BaAl2ZrO6 (P4/mmm, tetragonal); r2SCAN meta-GGA; unit-cell volume (Z = 1): 104.6 Å³
V (Pm-3n); r²SCAN+D3(BJ)-ATM; unit-cell volume (8 atoms): 106.9 Å³